Calculated properties

Ga3AlSbP3 (Pm); DFT-PBEsol; cell volume V: 176.6 Å³; number of formula units Z: 1